First-principles data

cubic NbGaF₃ [Pm3̄m, #221] | vdW-DF3-opt1 | atomic volume: 15 Å³/atom